DFT results

Crystal  Space group  Functional  Result
zircon scandium vanadate  -  MACE-MPA-0 (machine-learned potential)  unit cell volume (Z = 4) 294.1 Å³; volume per atom 12.25 Å³
Al1 As1 Ga1 Sb1  R3m  PET-OMat-S (machine-learned potential)  unit cell volume (hexagonal axes) 324.7 Å³; number of formula units Z 3
ZrTi3Ge2  Fmm2  r2SCAN  unit cell volume 412.3 Å³; number of atoms in the cell 24; volume per atom 17.18 Å³
Se1 Sn2 Te3 Zn2  R3m  rVV10  unit cell volume (hexagonal axes) 726.6 Å³; number of formula units Z 3; volume per atom 30.28 Å³
Ba2 Ca3  Cmce  r2SCAN  unit cell volume 1076 Å³; number of formula units Z 4
ordered Zr0.5Ti0.5O2  I-4m2  LDA  unit cell volume (12 atoms) 150.1 Å³
RbCu3S2  C2/m  PET-MAD-S 1.6 (machine-learned potential)  unit cell volume 446.7 Å³; number of atoms in the cell 24
B1 potassium fluoride  -  PET-OMAD-S (machine-learned potential)  unit cell volume 149.7 Å³; number of formula units Z 4
Cs2TeSeS  Cm  r2SCAN  unit cell volume (Z = 2) 384.7 Å³
Bi1 H2 Sr2  I4/mmm  HISS  unit cell volume (Z = 2) 233.4 Å³
O6 Pb1 Ru1 Sc2  R3  r2SCAN+rVV10  unit cell volume (hexagonal axes) 376.6 Å³; number of atoms in the cell 30
Li1 Pd1  P-6m2  PBE  unit cell volume (2 atoms) 28.37 Å³